Task: estimate the r2SCAN+rVV10 result for ordered Rb0.5K0.5ZnSb (space group P-3m1).
Answer: EFG Vzz (Sb) -11.5 ×10²¹ V/m², EFG asymmetry parameter η at the Sb site 0.00, Sb NQCC (absolute value) 151 MHz and highest ν_NQR(Sb) 45.4 MHz

Task: estimate the r²SCAN result for strontium yttrium tin sulfide (Sr2Y2Sn2S) (space group I4/mmm).
Answer: EFG Vzz (Sr) -4.01 ×10²¹ V/m², EFG asymmetry parameter η at the Sr site 0.00, Sr NQCC (absolute value) 29.6 MHz, highest ν_NQR(Sr) 4.93 MHz, EFG Vzz (Y) -8.68 ×10²¹ V/m² and EFG asymmetry parameter η at the Y site 0.62

Q: What does r2SCAN+rVV10 give for strontium lanthanum indium oxide (SrLa2InO) (space group P4/mmm)?
A: The EFG Vzz (O) is 0.78 ×10²¹ V/m², the EFG asymmetry parameter η at the O site is 0.00, the O NQCC (absolute value) is 0.483 MHz and the highest ν_NQR(O) is 0.145 MHz.

Q: What does r²SCAN give for intermetallic MnPtAu2 (space group I4/mmm)?
A: The EFG Vzz (Mn) is -0.46 ×10²¹ V/m², the EFG asymmetry parameter η at the Mn site is 0.00, the Mn NQCC (absolute value) is 3.66 MHz and the highest ν_NQR(Mn) is 1.10 MHz.

Q: What does r²SCAN give for Pt7YSb2P2 (space group I4/mmm)?
A: The EFG Vzz (Y) is -1.12 ×10²¹ V/m², the EFG asymmetry parameter η at the Y site is 0.00, the EFG Vzz (Sb) is -15.4 ×10²¹ V/m², the EFG asymmetry parameter η at the Sb site is 0.00, the Sb NQCC (absolute value) is 203 MHz and the highest ν_NQR(Sb) is 60.8 MHz.

Task: estimate the r²SCAN result for sodium magnesium iridium oxide (NaMgIrO4) (space group Imma).
Answer: EFG Vzz (Na) 0.44 ×10²¹ V/m², EFG asymmetry parameter η at the Na site 0.75, Na NQCC (absolute value) 1.11 MHz, highest ν_NQR(Na) 0.605 MHz, EFG Vzz (Mg) -1.39 ×10²¹ V/m² and EFG asymmetry parameter η at the Mg site 0.46

Task: estimate the r²SCAN result for intermetallic Th3Pt4 (space group R-3).
Answer: EFG Vzz (Th) 13.2 ×10²¹ V/m², Th NQCC (absolute value) 994 MHz and highest ν_NQR(Th) 279 MHz

Q: What does r2SCAN+rVV10 give for silver mercury iodide (AgHgI3) (space group C2/m)?
A: The EFG Vzz (Ag) is 4.09 ×10²¹ V/m² and the EFG asymmetry parameter η at the Ag site is 0.22.

Task: estimate the r2SCAN+rVV10 result for ZrH2I6 (space group C2/c).
Answer: EFG Vzz (Zr) -1.94 ×10²¹ V/m², EFG asymmetry parameter η at the Zr site 0.37, Zr NQCC (absolute value) 8.26 MHz, highest ν_NQR(Zr) 2.41 MHz, EFG Vzz (H) 1.30 ×10²¹ V/m² and EFG asymmetry parameter η at the H site 0.03

Task: estimate the r2SCAN+rVV10 result for sodium lanthanum iodide (NaLaI4) (space group P2/m).
Answer: EFG Vzz (Na) 0.29 ×10²¹ V/m², EFG asymmetry parameter η at the Na site 0.35, Na NQCC (absolute value) 0.722 MHz, highest ν_NQR(Na) 0.368 MHz, EFG Vzz (La) -6.98 ×10²¹ V/m² and EFG asymmetry parameter η at the La site 0.37

Q: What does r²SCAN give for intermetallic Ti2FeAl2 (space group I41/amd)?
A: The EFG Vzz (Al) is 2.16 ×10²¹ V/m², the EFG asymmetry parameter η at the Al site is 0.70, the Al NQCC (absolute value) is 7.66 MHz and the highest ν_NQR(Al) is 2.13 MHz.

Q: What does r2SCAN+rVV10 give for La4CBi2 (space group I4/mmm)?
A: The EFG Vzz (C) is 0.60 ×10²¹ V/m², the EFG asymmetry parameter η at the C site is 0.00, the EFG Vzz (Bi) is -19.0 ×10²¹ V/m², the EFG asymmetry parameter η at the Bi site is 0.00, the Bi NQCC (absolute value) is 193 MHz and the highest ν_NQR(Bi) is 32.2 MHz.

Q: What does r²SCAN give for intermetallic Y12Ni6Pt (space group Im-3)?
A: The EFG Vzz (Y) is -3.04 ×10²¹ V/m², the EFG asymmetry parameter η at the Y site is 0.73, the EFG Vzz (Ni) is 5.58 ×10²¹ V/m², the EFG asymmetry parameter η at the Ni site is 0.99, the Ni NQCC (absolute value) is 21.9 MHz and the highest ν_NQR(Ni) is 12.6 MHz.

Task: estimate the r²SCAN result for intermetallic Hf5Co2Au (space group I4/mcm).
Answer: EFG Vzz (Co) 3.26 ×10²¹ V/m², EFG asymmetry parameter η at the Co site 0.81, Co NQCC (absolute value) 33.1 MHz and highest ν_NQR(Co) 6.59 MHz

Task: estimate the r²SCAN result for Ti2GeH (space group I4/mcm).
Answer: EFG Vzz (Ti) -1.82 ×10²¹ V/m², EFG asymmetry parameter η at the Ti site 0.98, Ti NQCC (absolute value) 10.9 MHz, highest ν_NQR(Ti) 2.09 MHz, EFG Vzz (Ge) 12.9 ×10²¹ V/m² and EFG asymmetry parameter η at the Ge site 0.00

Task: estimate the r²SCAN result for silver cobalt palladium selenide (AgCo3Pd2Se8) (space group R3m).
Answer: EFG Vzz (Ag) -4.89 ×10²¹ V/m², EFG asymmetry parameter η at the Ag site 0.00, EFG Vzz (Co) -1.46 ×10²¹ V/m², EFG asymmetry parameter η at the Co site 0.61, Co NQCC (absolute value) 14.8 MHz and highest ν_NQR(Co) 3.05 MHz